DFT results

InAsS3 in Cmc21 / HSE06 + SOC / undoped conductivity over relaxation time (a, 900 K) 0.0028 ×10¹⁸ per Ω m s / undoped conductivity over relaxation time (b, 900 K) 0.00029 ×10¹⁸ per Ω m s / undoped conductivity over relaxation time (c, 900 K) 0.00043 ×10¹⁸ per Ω m s
monoclinic Bi1 Se1 Te1 in C2/m, monoclinic / r2SCAN + SOC (remark: The undoped crystal's own electrons and holes change the coefficient by 10 μV/K or more up to 10¹⁹ per cm³ at 300 K, up to 10²⁰ at 600 K and up to 10²⁰ at 900 K, and the second set's often at heavier doping and lower temperature too. Those values, of which some even have their sign reversed, hang on the gap, and on giving electrons and holes the same relaxation time. r2SCAN usually makes a gap too narrow. HSE06 gives these bands a gap of 0.04 eV) / undoped conductivity over relaxation time (best conducting, 300 K) 0.58 ×10¹⁸ per Ω m s / undoped conductivity over relaxation time (best conducting, 600 K) 3.8 ×10¹⁸ per Ω m s / undoped conductivity over relaxation time (best conducting, 900 K) 12 ×10¹⁸ per Ω m s / undoped conductivity over relaxation time (second, 300 K) 0.45 ×10¹⁸ per Ω m s / undoped conductivity over relaxation time (second, 600 K) 3.4 ×10¹⁸ per Ω m s / undoped conductivity over relaxation time (second, 900 K) 8.0 ×10¹⁸ per Ω m s
IrSbSe in Pca21 / r2SCAN + SOC (remark: The undoped crystal's own electrons and holes change the coefficient by 10 μV/K or more up to 10¹⁸ per cm³ at 900 K, and the second set's often at heavier doping and lower temperature too. Those values hang on the gap, and on giving electrons and holes the same relaxation time. r2SCAN usually makes a gap too narrow. HSE06 gives these bands a gap of 1.55 eV) / undoped conductivity over relaxation time (600 K) 0.00017 ×10¹⁸ per Ω m s / undoped conductivity over relaxation time (900 K) 0.011 ×10¹⁸ per Ω m s
monoclinic Bi1 Mg1 O3 in P2_1/c, monoclinic / r2SCAN + SOC / undoped conductivity over relaxation time (best conducting, 900 K) 0.0011 ×10¹⁸ per Ω m s / undoped conductivity over relaxation time (second, 900 K) 0.00099 ×10¹⁸ per Ω m s / undoped conductivity over relaxation time (third, 900 K) 0.00019 ×10¹⁸ per Ω m s
monoclinic Bi1 Se2 in C2/m, monoclinic / r2SCAN + SOC (remark: The undoped crystal's own electrons and holes change the coefficient by 10 μV/K or more up to 10¹⁸ per cm³ at 600 K and up to 10¹⁹ at 900 K, and the second set's often at heavier doping and lower temperature too. Those values hang on the gap, and on giving electrons and holes the same relaxation time. r2SCAN usually makes a gap too narrow. HSE06 gives these bands a gap of 0.99 eV) / undoped conductivity over relaxation time (best conducting, 600 K) 0.0097 ×10¹⁸ per Ω m s / undoped conductivity over relaxation time (best conducting, 900 K) 0.20 ×10¹⁸ per Ω m s / undoped conductivity over relaxation time (second, 600 K) 0.0049 ×10¹⁸ per Ω m s / undoped conductivity over relaxation time (second, 900 K) 0.098 ×10¹⁸ per Ω m s / undoped conductivity over relaxation time (third, 600 K) 0.0038 ×10¹⁸ per Ω m s / undoped conductivity over relaxation time (third, 900 K) 0.077 ×10¹⁸ per Ω m s
orthorhombic Ag2 O7 Te2 in Imma, orthorhombic / r2SCAN + SOC (remark: The undoped crystal's own electrons and holes change the coefficient by 10 μV/K or more up to 10²¹ per cm³ at 300 K, up to 10²¹ at 600 K and up to 10²¹ at 900 K, and the second set's often at heavier doping and lower temperature too. Those values, of which some even have their sign reversed, hang on the overlap, and on giving electrons and holes the same relaxation time. r2SCAN can close a real gap. HSE06 gives these bands a gap of 0.65 eV; The holes are so heavy that they may hop rather than move in bands, which the calculation assumes) / undoped conductivity over relaxation time (300 K) 5.7 ×10¹⁸ per Ω m s / undoped conductivity over relaxation time (600 K) 12 ×10¹⁸ per Ω m s / undoped conductivity over relaxation time (900 K) 19 ×10¹⁸ per Ω m s
monoclinic Ba4 O1 Sn2 in P2_1/m, monoclinic / r2SCAN + SOC (remark: The undoped crystal's own electrons and holes change the coefficient by 10 μV/K or more up to 10²⁰ per cm³ at 300 K, up to 10²⁰ at 600 K and up to 10²⁰ at 900 K, and the second set's often at heavier doping and lower temperature too. Those values, of which some even have their sign reversed, hang on the overlap, and on giving electrons and holes the same relaxation time. r2SCAN can close a real gap. HSE06 gives these bands no gap) / undoped conductivity over relaxation time (third, 300 K) 3.0 ×10¹⁸ per Ω m s / undoped conductivity over relaxation time (third, 600 K) 4.0 ×10¹⁸ per Ω m s / undoped conductivity over relaxation time (third, 900 K) 4.5 ×10¹⁸ per Ω m s
orthorhombic As1 La1 Te1 in Pnma, orthorhombic / HSE06 + SOC / undoped conductivity over relaxation time (a, 300 K) 0.0015 ×10¹⁸ per Ω m s / undoped conductivity over relaxation time (a, 600 K) 0.15 ×10¹⁸ per Ω m s / undoped conductivity over relaxation time (a, 900 K) 0.80 ×10¹⁸ per Ω m s / undoped conductivity over relaxation time (b, 300 K) 0.0017 ×10¹⁸ per Ω m s / undoped conductivity over relaxation time (b, 600 K) 0.21 ×10¹⁸ per Ω m s / undoped conductivity over relaxation time (b, 900 K) 1.4 ×10¹⁸ per Ω m s
Sc2Rh5AlB2 in P4/mbm / r2SCAN + SOC (remark: The undoped crystal's own electrons and holes change the coefficient by 10 μV/K or more up to 10²¹ per cm³ at 300 K, up to 10²¹ at 600 K and up to 10²¹ at 900 K, and the second set's often at heavier doping and lower temperature too. Those values hang on the overlap, and on giving electrons and holes the same relaxation time. r2SCAN can close a real gap. HSE06 gives these bands no gap) / undoped conductivity over relaxation time (a, 300 K) 82 ×10¹⁸ per Ω m s / undoped conductivity over relaxation time (a, 600 K) 77 ×10¹⁸ per Ω m s / undoped conductivity over relaxation time (a, 900 K) 74 ×10¹⁸ per Ω m s / undoped conductivity over relaxation time (c, 300 K) 230 ×10¹⁸ per Ω m s / undoped conductivity over relaxation time (c, 600 K) 230 ×10¹⁸ per Ω m s / undoped conductivity over relaxation time (c, 900 K) 240 ×10¹⁸ per Ω m s
Ba2Pd(PO4)2 in C2/m / r2SCAN + SOC (remark: The holes are so heavy that they may hop rather than move in bands, which the calculation assumes) / undoped conductivity over relaxation time (900 K) 0.00014 ×10¹⁸ per Ω m s
trigonal Ge1 Hg1 S1 in P3m1, trigonal / r2SCAN + SOC (remark: The undoped crystal's own electrons and holes change the coefficient by 10 μV/K or more up to 10¹⁸ per cm³ at 600 K and up to 10¹⁹ at 900 K, and the second set's often at heavier doping and lower temperature too. Those values hang on the gap, and on giving electrons and holes the same relaxation time. r2SCAN usually makes a gap too narrow. HSE06 gives these bands a gap of 0.94 eV) / undoped conductivity over relaxation time (a, 600 K) 0.012 ×10¹⁸ per Ω m s / undoped conductivity over relaxation time (a, 900 K) 0.23 ×10¹⁸ per Ω m s / undoped conductivity over relaxation time (c, 600 K) 0.016 ×10¹⁸ per Ω m s / undoped conductivity over relaxation time (c, 900 K) 0.30 ×10¹⁸ per Ω m s
orthorhombic Ba2 Bi2 Mg1 in Ibam, orthorhombic / HSE06 + SOC / undoped conductivity over relaxation time (c, 300 K) 0.00011 ×10¹⁸ per Ω m s / undoped conductivity over relaxation time (c, 600 K) 0.036 ×10¹⁸ per Ω m s / undoped conductivity over relaxation time (c, 900 K) 0.34 ×10¹⁸ per Ω m s